Ca2BaP2 [P-3m1] by AFQMC -> atomization energy per atom 3.784 eV/atom
In2AgY6 [P4_2/mnm] by r2SCAN -> atomization energy per atom 3.94 eV/atom, volumetric mass density 5.69 g/cm³